DFT results

1. iron-silicon-boron amorphous alloy (70 at.% Fe, 13 at.% Si and 17 at.% B): r2SCAN meta-GGA (remark: a learned potential made the glass) vibrational entropy at room temperature 2.96 k_B per atom, zero-point energy 49.7 meV atom⁻¹
2. amorphous silicon-tellurium (11 at.% Si and 89 at.% Te): r2SCAN+rVV10 (remark: a learned potential made the glass) vibrational entropy at room temperature 5.87 k_B per atom, zero-point energy 20.6 meV atom⁻¹
3. iron-chromium-boron amorphous alloy (50 at.% Fe, 35 at.% Cr and 15 at.% B): r2SCAN meta-GGA (remark: a learned potential made the glass) vibrational entropy at room temperature 3.16 k_B per atom, zero-point energy 45.4 meV atom⁻¹
4. a-Zn-Ge-W-O (cation ratio Zn:Ge:W = 65:25:10): r2SCAN+rVV10 (remark: a learned potential made the glass) vibrational entropy at room temperature 2.66 k_B per atom, zero-point energy 66.9 meV atom⁻¹